First-principles data

CoNb2O6 in P42/mnm | r2SCAN+U | net moment: 0.00 μB/formula unit
orthorhombic Be2B2O5 in Cmc21, no. 36 | DFT (r2SCAN) | net moment: 0.00 μB/formula unit